First-principles data

formula	space group	system	theory	largest effective nonlinear optical coefficient d_eff under phase matching at 1550 nm [pm/V]	d_eff²/n³ for phase-matched SHG at 1550 nm [pm²/V²]	Kurtz–Perry effective NLO coefficient dKP at a fundamental wavelength of 1550 nm [pm/V]	d_max at 1550 nm for E(2ω) ∥ E(ω) [pm/V]
NbSbO4	Cc	wavelength: 1550	at 1550 nm, r2SCAN carried to HSE06's gap by Miller's rule	7.56	4.51	8.43	18.11